{"formula": "MgCuP", "sg": "Pnma", "case": "Si on P's site, in the growth that favours it most", "xc": "r2SCAN with HSE06 band edges", "midgap formation energy [eV]": 1.28}
{"formula": "SnCl3Br", "sg": "Pmn21", "xc": "rVV10", "V/N [Å^3/atom]": 32}
{"formula": "SrAu4In", "sg": "F-43m", "xc": "r²SCAN", "first-neighbor distance r(Au–Au) [angstrom]": 2.82, "dNN(Au–In) [angstrom]": 3.32, "dNN(Sr–Au) [angstrom]": 3.32}
{"formula": "Sr3Te2Se", "sg": "P-3m1, No. 164", "xc": "r2SCAN+rVV10", "specific heat cv at 298 K [J/g·K]": 0.245}